1. tetragonal HfRhAu (I4mm, tetragonal): DFT-r2SCAN mean interband ε″ (800–2500 nm) 25
2. orthorhombic CaPd2Sb (Pnma, orthorhombic): DFT-r2SCAN mean interband ε″ (800–2500 nm) 18
3. Sc4TcTl3 (P4/mmm): DFT-r2SCAN mean interband ε″ (800–2500 nm) 25
4. orthorhombic Sr3Ge4 (Immm, orthorhombic): DFT-r2SCAN mean interband ε″ (800–2500 nm) 16
5. rhombohedral CaLa2Ir (R-3m, rhombohedral): DFT-r2SCAN mean interband ε″ (800–2500 nm) 33
6. rhombohedral Y3Zr3TaN8 (R-3m, rhombohedral): DFT-r2SCAN mean interband ε″ (800–2500 nm) 2.4
7. tetragonal Mg14ZnIn (P4/mmm, tetragonal): DFT-r2SCAN mean interband ε″ (800–2500 nm) 62
8. tetragonal Sr2MgPt3Sb4 (P-4m2, tetragonal): DFT-r2SCAN mean interband ε″ (800–2500 nm) 26
9. RhPt3Zn (Cmcm): DFT-r2SCAN mean interband ε″ (800–2500 nm) 66
10. PdGaAl4 (I41/amd): DFT-r2SCAN mean interband ε″ (800–2500 nm) 19
11. monoclinic La4GePSe2 (P2/m, monoclinic): r2SCAN+rVV10 mean interband ε″ (800–2500 nm) 3.6
12. orthorhombic Sc3RhIn2 (Cmmm, orthorhombic): DFT-r2SCAN mean interband ε″ (800–2500 nm) 35
13. tetragonal MnCoGe (P4/nmm, tetragonal): DFT-r2SCAN mean interband ε″ (800–2500 nm) 29
14. orthorhombic EuCo2Ga3 (Cmcm, orthorhombic): DFT-r2SCAN mean interband ε″ (800–2500 nm) 31
15. La3Ga2Ge3 (I4cm): DFT-r2SCAN mean interband ε″ (800–2500 nm) 34
16. monoclinic Sc3Pd2Si4 (C2/m, monoclinic): DFT-r2SCAN mean interband ε″ (800–2500 nm) 30
17. Rh2TaGe (Cmcm): DFT-r2SCAN mean interband ε″ (800–2500 nm) 23
18. hexagonal MgMn4GaC2 (P-6m2, hexagonal): DFT-r2SCAN mean interband ε″ (800–2500 nm) 44
19. Sc4Bi2AsSe (P2/m): DFT-r2SCAN mean interband ε″ (800–2500 nm) 11
20. tetragonal Hf2Zn2In (P4/mbm, tetragonal): DFT-r2SCAN mean interband ε″ (800–2500 nm) 27
21. tetragonal BaCdSb2 (I4/mmm, tetragonal): r2SCAN+rVV10 mean interband ε″ (800–2500 nm) 5.4
22. Pd3Cu3Au2 (Pmmm): DFT-r2SCAN mean interband ε″ (800–2500 nm) 24
23. monoclinic BaAu4In (C2/m, monoclinic): DFT-r2SCAN mean interband ε″ (800–2500 nm) 44
24. tetragonal ScRhZn2 (I4/mmm, tetragonal): DFT-r2SCAN mean interband ε″ (800–2500 nm) 8.2